Simulation summary

DFT (PBEsol) predicts that Ba4GaO8Ta in Cmmm, no. 65 has a volume of the conventional unit cell (28 atoms) of 430.4 Å³.
DFT (PBEsol) gives InMnNb2 in P4/mmm, no. 123 a volume of the conventional unit cell of 66.26 Å³ and a number of formula units Z of 1.